Computed values

Q: What does r2SCAN with HSE06 band edges give for a vacancy on the silicon sublattice in CdMgSi2As4 (I-4, tetragonal) (Wyckoff position 2d (0, 0.5, 0.75)) (remark: further charges may be stable)?
A: The ZPL position for electron capture by a center of charge +1 is 1.35 eV, the relaxation energy for electron capture in charge state +1 is 0.50 eV, the ⟨ħω⟩ (e⁻ capture, initial q = +1) is 24 meV, the lower bound on the Huang–Rhys factor S for electron capture in charge state +1 is 21.0, the configuration-coordinate crossing-point barrier for electron capture by the +1 charge state is 0.36 eV and the vertical emission energy for radiative electron capture by the +1 state is 0.85 eV.

Task: estimate the r2SCAN+rVV10 with HSE06 band edges result for nickel incorporated on the zinc sublattice in In2ZnTeSe3 (P1, triclinic).
Answer: zero-phonon energy for hole capture at a centre of charge -1 1.30 eV, E_rel (h⁺ capture at q = -1) 0.19 eV, average phonon energy ⟨ħω⟩ for hole trapping at a defect of charge -1 18 meV, HR factor S, lower limit (h⁺ capture, charge state -1) 10.6, classical barrier height Eb for nonradiative h⁺ capture at q = -1 1.65 eV and vertical emission energy for radiative hole capture by the -1 state 1.11 eV

Q: What does r2SCAN with HSE06 band edges give for Ta on Cd's site in Ba3CdTa2O9 (P-3m1) (remark: further charges may be stable)?
A: The zero-phonon energy for hole capture at a centre of charge +2 is 4.39 eV, the E_rel (h⁺ capture at q = +2) is 0.97 eV, the average phonon energy ⟨ħω⟩ for hole trapping at a defect of charge +2 is 75 meV, the HR factor S, lower limit (h⁺ capture, charge state +2) is 13.0, the classical barrier height Eb for nonradiative h⁺ capture at q = +2 is 3.02 eV and the vertical emission energy for radiative hole capture by the +2 state is 3.42 eV.

Task: estimate the r2SCAN with HSE06 band edges result for scandium incorporated on the calcium sublattice in PbCl2-type calcium fluoride.
Answer: zero-phonon energy for hole capture at a centre of charge 0 7.84 eV, E_rel (h⁺ capture at q = 0) 2.04 eV, average phonon energy ⟨ħω⟩ for hole trapping at a defect of charge 0 43 meV, HR factor S, lower limit (h⁺ capture, charge state 0) 47.1, classical barrier height Eb for nonradiative h⁺ capture at q = 0 4.13 eV and vertical emission energy for radiative hole capture by the 0 state 5.80 eV

Task: estimate the r2SCAN with HSE06 band edges result for carbon incorporated on the nitrogen sublattice in orthorhombic beryllium silicon nitride (Pna2_1, orthorhombic) (on the 4a site, fractional coordinates 0.08, 0.62, 0.37).
Answer: ZPL position for electron capture by a center of charge 0 4.27 eV, ⟨ħω⟩ (e⁻ capture, initial q = 0) 99 meV and vertical emission energy for radiative electron capture by the 0 state 3.42 eV

Task: estimate the r2SCAN with HSE06 band edges result for bromine incorporated on the sulfur sublattice in potassium platinum sulfide KPt2S3 (R-3m, rhombohedral).
Answer: zero-phonon energy for hole capture at a centre of charge 0 1.20 eV, E_rel (h⁺ capture at q = 0) 0.49 eV, average phonon energy ⟨ħω⟩ for hole trapping at a defect of charge 0 23 meV, HR factor S, lower limit (h⁺ capture, charge state 0) 21.7, classical barrier height Eb for nonradiative h⁺ capture at q = 0 0.25 eV and vertical emission energy for radiative hole capture by the 0 state 0.71 eV

Task: estimate the r2SCAN with HSE06 band edges result for magnesium incorporated on the aluminum sublattice in gallium aluminum oxide GaAl3O6 (R-3, rhombohedral) (6c lattice site at (0, 0, 0.43) in reduced coordinates) (remark: further charges may be stable).
Answer: ZPL position for electron capture by a center of charge 0 5.36 eV, relaxation energy for electron capture in charge state 0 1.41 eV, ⟨ħω⟩ (e⁻ capture, initial q = 0) 69 meV, lower bound on the Huang–Rhys factor S for electron capture in charge state 0 20.4, configuration-coordinate crossing-point barrier for electron capture by the 0 charge state 2.77 eV and vertical emission energy for radiative electron capture by the 0 state 3.95 eV

Task: estimate the r2SCAN with HSE06 band edges result for chlorine incorporated on the oxygen sublattice in lanthanum palladium oxide La2Pd2O5 (P4_2/m, tetragonal) (Wyck. 8k, x/a = 0.2, y/b = 0.59, z/c = 0.24).
Answer: zero-phonon energy for hole capture at a centre of charge 0 2.12 eV and average phonon energy ⟨ħω⟩ for hole trapping at a defect of charge 0 43 meV

Task: estimate the r2SCAN+rVV10 with HSE06 band edges result for an arsenic antisite on the aluminum site in CuAu-ordered AlInAs2 (P-4m2, tetragonal).
Answer: ZPL position for electron capture by a center of charge +1 0.85 eV, relaxation energy for electron capture in charge state +1 0.17 eV, ⟨ħω⟩ (e⁻ capture, initial q = +1) 27 meV, lower bound on the Huang–Rhys factor S for electron capture in charge state +1 6.3, configuration-coordinate crossing-point barrier for electron capture by the +1 charge state 0.69 eV and vertical emission energy for radiative electron capture by the +1 state 0.68 eV

Task: estimate the r2SCAN with HSE06 band edges result for tin incorporated on the bismuth sublattice in monoclinic BiBa2SbO6.
Answer: zero-phonon energy for hole capture at a centre of charge -1 1.98 eV, E_rel (h⁺ capture at q = -1) 0.78 eV, average phonon energy ⟨ħω⟩ for hole trapping at a defect of charge -1 56 meV, HR factor S, lower limit (h⁺ capture, charge state -1) 14.0, classical barrier height Eb for nonradiative h⁺ capture at q = -1 0.46 eV and vertical emission energy for radiative hole capture by the -1 state 1.20 eV

Task: estimate the r2SCAN with HSE06 band edges result for Li on Zn's site in BaLa2ZnO5 (I4/mcm).
Answer: ZPL position for electron capture by a center of charge 0 3.99 eV, relaxation energy for electron capture in charge state 0 1.22 eV, ⟨ħω⟩ (e⁻ capture, initial q = 0) 54 meV, lower bound on the Huang–Rhys factor S for electron capture in charge state 0 22.5, configuration-coordinate crossing-point barrier for electron capture by the 0 charge state 1.58 eV and vertical emission energy for radiative electron capture by the 0 state 2.77 eV

Q: What does r2SCAN with HSE06 band edges give for F on O's site in orthorhombic Y2W3O12 (Pbcn) (site 8d at 0.24 0.18 0.48)?
A: The zero-phonon energy for hole capture at a centre of charge 0 is 4.26 eV, the E_rel (h⁺ capture at q = 0) is 1.81 eV, the average phonon energy ⟨ħω⟩ for hole trapping at a defect of charge 0 is 55 meV, the classical barrier height Eb for nonradiative h⁺ capture at q = 0 is 0.82 eV, the vertical emission energy for radiative hole capture by the 0 state is 2.45 eV and the free-to-bound emission linewidth at 300 K (hole capture in charge state 0) is 0.84 eV.

Q: What does r2SCAN+rVV10 with HSE06 band edges give for sulfur incorporated on the phosphorus sublattice in strontium phosphide Sr3P4 (Fdd2, orthorhombic) (crystallographic site 16b, atomic coordinates (0.09, 0.17, 0.99))?
A: The zero-phonon energy for hole capture at a centre of charge -1 is 0.94 eV, the E_rel (h⁺ capture at q = -1) is 0.27 eV, the average phonon energy ⟨ħω⟩ for hole trapping at a defect of charge -1 is 30 meV, the HR factor S, lower limit (h⁺ capture, charge state -1) is 9.0, the classical barrier height Eb for nonradiative h⁺ capture at q = -1 is 0.42 eV and the vertical emission energy for radiative hole capture by the -1 state is 0.67 eV.

Q: What does r2SCAN+rVV10 with HSE06 band edges give for a vacancy on the chlorine sublattice in Rb2SeI2Cl4 (I4/m, tetragonal)?
A: The ZPL position for electron capture by a center of charge +1 is 1.17 eV and the configuration-coordinate crossing-point barrier for electron capture by the +1 charge state is 0.01 eV.

Task: estimate the r2SCAN with HSE06 band edges result for potassium incorporated on the barium sublattice in MgSr2BaSi2O8 (P-3m1, trigonal) (remark: further charges may be stable).
Answer: ZPL position for electron capture by a center of charge 0 5.34 eV, relaxation energy for electron capture in charge state 0 1.53 eV, ⟨ħω⟩ (e⁻ capture, initial q = 0) 66 meV, lower bound on the Huang–Rhys factor S for electron capture in charge state 0 23.0, configuration-coordinate crossing-point barrier for electron capture by the 0 charge state 2.37 eV and vertical emission energy for radiative electron capture by the 0 state 3.81 eV

Task: estimate the r2SCAN with HSE06 band edges result for a vacancy on the oxygen sublattice in ScVO8Se2 (P2_1/c, monoclinic) (4e site (0.5, 0.57, 0.97)).
Answer: zero-phonon energy for hole capture at a centre of charge 0 2.33 eV, E_rel (h⁺ capture at q = 0) 0.95 eV, average phonon energy ⟨ħω⟩ for hole trapping at a defect of charge 0 59 meV, classical barrier height Eb for nonradiative h⁺ capture at q = 0 0.50 eV, vertical emission energy for radiative hole capture by the 0 state 1.38 eV and free-to-bound emission linewidth at 300 K (hole capture in charge state 0) 0.62 eV

Q: What does r2SCAN with HSE06 band edges give for Be on B's site in K3B6O10Br (R3m) (site 9b at 0.25 0.75 0.34) (remark: further charges may be stable)?
A: The ZPL position for electron capture by a center of charge 0 is 4.66 eV, the relaxation energy for electron capture in charge state 0 is 1.26 eV, the ⟨ħω⟩ (e⁻ capture, initial q = 0) is 122 meV, the lower bound on the Huang–Rhys factor S for electron capture in charge state 0 is 10.3, the configuration-coordinate crossing-point barrier for electron capture by the 0 charge state is 2.31 eV and the vertical emission energy for radiative electron capture by the 0 state is 3.41 eV.

Task: estimate the r2SCAN with HSE06 band edges result for interstitial Zn in Ca5ZnO6 (C2/m) (remark: further charges may be stable).
Answer: zero-phonon energy for hole capture at a centre of charge +1 3.50 eV, E_rel (h⁺ capture at q = +1) 1.25 eV, average phonon energy ⟨ħω⟩ for hole trapping at a defect of charge +1 60 meV, HR factor S, lower limit (h⁺ capture, charge state +1) 20.7 and vertical emission energy for radiative hole capture by the +1 state 2.25 eV

Task: estimate the r2SCAN+rVV10 with HSE06 band edges result for a vacancy on the zinc sublattice in cadmium zinc telluride Cd4ZnTe5 (R3m, rhombohedral).
Answer: ZPL position for electron capture by a center of charge -1 0.92 eV, relaxation energy for electron capture in charge state -1 0.35 eV, ⟨ħω⟩ (e⁻ capture, initial q = -1) 13 meV, lower bound on the Huang–Rhys factor S for electron capture in charge state -1 27.2, configuration-coordinate crossing-point barrier for electron capture by the -1 charge state 0.22 eV and vertical emission energy for radiative electron capture by the -1 state 0.56 eV

Q: What does r2SCAN with HSE06 band edges give for a vacancy on the magnesium sublattice in monoclinic magnesium tungstate (remark: further charges may be stable)?
A: The ZPL position for electron capture by a center of charge +2 is 3.47 eV, the relaxation energy for electron capture in charge state +2 is 1.63 eV, the vertical emission energy for radiative electron capture by the +2 state is 1.84 eV and the full width at half maximum of the emission band at 300 K for electron capture at charge +2 is 0.90 eV.

Q: What does r2SCAN+rVV10 with HSE06 band edges give for a cadmium interstitial in CsNiCl3-type cesium cadmium bromide (remark: further charges may be stable)?
A: The zero-phonon energy for hole capture at a centre of charge +1 is 2.32 eV, the E_rel (h⁺ capture at q = +1) is 1.02 eV, the average phonon energy ⟨ħω⟩ for hole trapping at a defect of charge +1 is 15 meV, the HR factor S, lower limit (h⁺ capture, charge state +1) is 66.7, the classical barrier height Eb for nonradiative h⁺ capture at q = +1 is 0.41 eV and the vertical emission energy for radiative hole capture by the +1 state is 1.30 eV.

Q: What does r2SCAN+rVV10 with HSE06 band edges give for As vacancy in K3AlAs2 (P-1) (site 2i at 0.13 0.91 0.54) (remark: further charges may be stable)?
A: The ZPL position for electron capture by a center of charge +2 is 0.59 eV, the relaxation energy for electron capture in charge state +2 is 0.44 eV, the ⟨ħω⟩ (e⁻ capture, initial q = +2) is 14 meV, the lower bound on the Huang–Rhys factor S for electron capture in charge state +2 is 31.0 and the configuration-coordinate crossing-point barrier for electron capture by the +2 charge state is 0.01 eV.

Task: estimate the r2SCAN with HSE06 band edges result for N on S's site in SrCa5S6 (C2/m) (site 8j at 0.24 0.33 0.75).
Answer: ZPL position for electron capture by a center of charge 0 1.99 eV, relaxation energy for electron capture in charge state 0 0.78 eV, ⟨ħω⟩ (e⁻ capture, initial q = 0) 27 meV, lower bound on the Huang–Rhys factor S for electron capture in charge state 0 29.4, configuration-coordinate crossing-point barrier for electron capture by the 0 charge state 0.46 eV and vertical emission energy for radiative electron capture by the 0 state 1.20 eV

Q: What does r2SCAN+rVV10 with HSE06 band edges give for As vacancy in Sr4SbAsO (I4mm)?
A: The ZPL position for electron capture by a center of charge +2 is 0.88 eV, the relaxation energy for electron capture in charge state +2 is 0.38 eV, the ⟨ħω⟩ (e⁻ capture, initial q = +2) is 22 meV, the lower bound on the Huang–Rhys factor S for electron capture in charge state +2 is 17.3, the configuration-coordinate crossing-point barrier for electron capture by the +2 charge state is 0.17 eV and the vertical emission energy for radiative electron capture by the +2 state is 0.50 eV.

Task: estimate the r2SCAN with HSE06 band edges result for manganese incorporated on the magnesium sublattice in Mg2GeSiN4 (Pmn2_1, orthorhombic).
Answer: ZPL position for electron capture by a center of charge +1 2.63 eV, relaxation energy for electron capture in charge state +1 0.67 eV, ⟨ħω⟩ (e⁻ capture, initial q = +1) 82 meV, lower bound on the Huang–Rhys factor S for electron capture in charge state +1 8.2 and vertical emission energy for radiative electron capture by the +1 state 1.95 eV

Q: What does r2SCAN with HSE06 band edges give for Nb on W's site in AgInW2O8 (P2/c) (remark: further charges may be stable)?
A: The ZPL position for electron capture by a center of charge 0 is 2.56 eV, the relaxation energy for electron capture in charge state 0 is 0.55 eV, the ⟨ħω⟩ (e⁻ capture, initial q = 0) is 65 meV, the lower bound on the Huang–Rhys factor S for electron capture in charge state 0 is 8.3, the configuration-coordinate crossing-point barrier for electron capture by the 0 charge state is 1.86 eV and the vertical emission energy for radiative electron capture by the 0 state is 2.01 eV.

Q: What does r2SCAN with HSE06 band edges give for praseodymium incorporated on the scandium sublattice in magnesium scandium gallium oxide MgScGaO4 (Imma, orthorhombic)?
A: The ZPL position for electron capture by a center of charge +1 is 4.02 eV, the relaxation energy for electron capture in charge state +1 is 0.83 eV, the ⟨ħω⟩ (e⁻ capture, initial q = +1) is 61 meV, the lower bound on the Huang–Rhys factor S for electron capture in charge state +1 is 13.6, the configuration-coordinate crossing-point barrier for electron capture by the +1 charge state is 3.04 eV and the vertical emission energy for radiative electron capture by the +1 state is 3.18 eV.

Task: estimate the r2SCAN with HSE06 band edges result for Eu on Sm's site in RbSmO2 (R-3m).
Answer: zero-phonon energy for hole capture at a centre of charge -1 3.74 eV, E_rel (h⁺ capture at q = -1) 0.92 eV, average phonon energy ⟨ħω⟩ for hole trapping at a defect of charge -1 50 meV, HR factor S, lower limit (h⁺ capture, charge state -1) 18.3, classical barrier height Eb for nonradiative h⁺ capture at q = -1 2.17 eV and vertical emission energy for radiative hole capture by the -1 state 2.82 eV

Q: What does r2SCAN with HSE06 band edges give for Ag vacancy in Ag2(NO3)Br (Pnma) (site 4c at 0.26 0.25 0.97) (remark: further charges may be stable; By its imaginary polar vibration the perfect crystal would distort at 0 K, and these numbers are for the undistorted form)?
A: The ZPL position for electron capture by a center of charge 0 is 2.15 eV, the relaxation energy for electron capture in charge state 0 is 0.83 eV, the ⟨ħω⟩ (e⁻ capture, initial q = 0) is 50 meV, the configuration-coordinate crossing-point barrier for electron capture by the 0 charge state is 0.53 eV, the vertical emission energy for radiative electron capture by the 0 state is 1.32 eV and the full width at half maximum of the emission band at 300 K for electron capture at charge 0 is 0.55 eV.

Task: estimate the r2SCAN with HSE06 band edges result for a vacancy on the nitrogen sublattice in Ca2GeSiN4 (I-4, tetragonal) (remark: further charges may be stable).
Answer: zero-phonon energy for hole capture at a centre of charge 0 3.14 eV, E_rel (h⁺ capture at q = 0) 1.08 eV, average phonon energy ⟨ħω⟩ for hole trapping at a defect of charge 0 52 meV, classical barrier height Eb for nonradiative h⁺ capture at q = 0 0.99 eV, vertical emission energy for radiative hole capture by the 0 state 2.06 eV and free-to-bound emission linewidth at 300 K (hole capture in charge state 0) 0.64 eV

Q: What does r2SCAN with HSE06 band edges give for nickel incorporated on the zinc sublattice in Zn4SeS3 (R3m, rhombohedral) (on the 3a site, fractional coordinates 0, 0, 0)?
A: The zero-phonon energy for hole capture at a centre of charge -1 is 2.00 eV, the E_rel (h⁺ capture at q = -1) is 0.22 eV, the average phonon energy ⟨ħω⟩ for hole trapping at a defect of charge -1 is 28 meV, the HR factor S, lower limit (h⁺ capture, charge state -1) is 7.9, the classical barrier height Eb for nonradiative h⁺ capture at q = -1 is 3.59 eV and the vertical emission energy for radiative hole capture by the -1 state is 1.78 eV.

Task: estimate the r2SCAN+rVV10 with HSE06 band edges result for a selenium antisite on the germanium site in GeSeS (P2_1/c, monoclinic) (remark: further charges may be stable).
Answer: ZPL position for electron capture by a center of charge +2 1.67 eV, relaxation energy for electron capture in charge state +2 0.48 eV, ⟨ħω⟩ (e⁻ capture, initial q = +2) 23 meV, lower bound on the Huang–Rhys factor S for electron capture in charge state +2 20.4, configuration-coordinate crossing-point barrier for electron capture by the +2 charge state 0.75 eV and vertical emission energy for radiative electron capture by the +2 state 1.19 eV